DFT results

crystal & space group & functional & cell volume [Å³] & number of atoms in the cell \\
\hline
MoBa$_2$O$_4$ & I4/mmm & r2SCAN & 216.9 & 14 \\